{"formula": "CaTeO₄", "sg": "Pbcn", "xc": "a fit to the RPA's screening (on r2SCAN's bands)", "inverse range of the screening [Å⁻¹]": 1.40}
{"formula": "In₂GeSe₂", "sg": "P3̄m1", "xc": "a fit to the RPA's screening (on r2SCAN's bands)", "inverse range of the screening [Å⁻¹]": 1.16}
{"formula": "NbS₃-I", "xc": "a fit to the RPA's screening (on r2SCAN's bands)", "inverse range of the screening [Å⁻¹]": 1.35}
{"formula": "Pb₃ZrTi₂O₁₂ (lead zirconium titanium oxide)", "sg": "P2/c", "xc": "a fit to the RPA's screening (on r2SCAN's bands)", "inverse range of the screening [Å⁻¹]": 1.39}